Calculated properties

With r²SCAN+rVV10, we obtain for CsTi12B6O6N6 (P-62m) a net magnetic moment per formula unit of 0.00 μB. Calculations on MgIrF6 (R-3) with r2SCAN meta-GGA yield a net moment of 1.00 μB/formula unit. With r²SCAN+rVV10, we obtain for NH₄SiH₂Cl (P1̄) a total spin moment of 0.00 μB per formula unit. Calculations on intermetallic Sm₂Pd₄Ga₃ (C2/m) with r2SCAN meta-GGA (remark: 4f moments left out) yield a magnetic moment of 0.00 μB per formula unit. With r²SCAN+U, we obtain for Mn7V2O10 (P-1) (remark: the magnetic order is undecided) a net magnetic moment of 5.00 μB per formula unit. Calculations on the rubidium chromium sulfide RbCrS₂ (R3m) with MS-B86bl (remark: another spin order may be lower) yield a net magnetic moment of 3.0 μB per formula unit. With rSCAN, we obtain for BaLuCuCoO₅ (P4mm) (remark: another spin order may be lower) a net magnetic moment per formula unit of 3.90 μB. Calculations on the gadolinium iron nickel silicide GdFe₂Ni₆Si₃ (C2/c) with PBE+U (remark: another spin order may be lower) yield a net magnetic moment of 2.36 μB/formula unit. With PBEsol+SOC, we obtain for intermetallic MnFeCo₄Ga₂ (P4/mmm) (remark: another spin order may be lower) a net moment per formula unit of 9.11 μB. Calculations on intermetallic MgZr₅Ru₆ (P3̄m1) with r2SCAN meta-GGA yield a magnetic moment per formula unit of 0.00 μB. Calculations on SrLaAlVO₆ (I4̄) with HSE06 hybrid DFT yield a net moment of 0.00 μB/formula unit. With r2SCAN meta-GGA, we obtain for BaB2C2 (P4/mbm) a magnetic moment of 0.00 μB per formula unit. With DFT (PBE), we obtain for CsKIBr (Pmmn) a total spin moment of 0.00 μB/formula unit. Calculations on the hafnium zirconium silicide Hf₂ZrSi₂ (Cmmm) with r2SCAN meta-GGA yield a magnetic moment of 0.00 μB per formula unit. Calculations on the strontium gallium silicide Sr₂Ga₃Si₄ (Cmc2₁) with r2SCAN meta-GGA yield a total magnetic moment of 0.00 μB/formula unit. With r2SCAN meta-GGA, we obtain for the cesium copper hafnium sulfide CsCuHfS₃ (Cmcm) a total magnetic moment per formula unit of 0.00 μB. With vdW-DF-cx, we obtain for intermetallic Ti₂WCr₃ (P4/mmm) (remark: another spin order may be lower) a magnetic moment of 1.47 μB per formula unit. Calculations on the francium lithium europium iodide Fr₂LiEuI₆ (Fm3̄m) with r²SCAN+rVV10 yield a magnetic moment per formula unit of 6.02 μB. With r2SCAN meta-GGA, we obtain for the cesium manganese nickel fluoride Cs₃MnNi₂F₉ (P6₃/mmc) a magnetic moment of 0.00 μB/formula unit. Calculations on the calcium gallium telluride CaGa₂Te₄ (I422) with r2SCAN meta-GGA yield a total spin moment of 0.00 μB per formula unit. Calculations on MgMnCo2 (P4/mmm) with TM (remark: another spin order may be lower) yield a net moment of 3.47 μB/formula unit. With r2SCAN meta-GGA, we obtain for CaIr2Ge2 (I4/mmm) a net moment per formula unit of 0.00 μB. Calculations on NaPt2Se3 (P63mc) with r²SCAN+rVV10 yield a magnetic moment of 0.00 μB per formula unit. With r2SCAN meta-GGA, we obtain for Ta2NiP (P21/m) a total magnetic moment per formula unit of 0.00 μB.